r2SCAN gives RbIO₂F₂ (Pca2₁) a hole mass parallel to the c-axis of 1.7 m_0 and a mh* (∥ a) of 7.2 m_0.
r²SCAN+U predicts that SrVO3 (Cmcm) has a hole mass parallel to the c-axis of 18 m_0 and a mh* (∥ a) of 31 m_0.
r²SCAN+rVV10 gives BeAgCl₃ (P2₁/c) a hole effective mass along b of 10 m_0, an effective mass of holes at 8° to the a-axis of 11 m_0 and a hole mass 8° off the ab-plane normal of 14 m_0.
r2SCAN predicts that Fr₂AsOF₅ (I4mm) has a valence-band hole effective mass within the ab plane of 2.5 m_0 and a hole mass parallel to the c-axis of 21 m_0.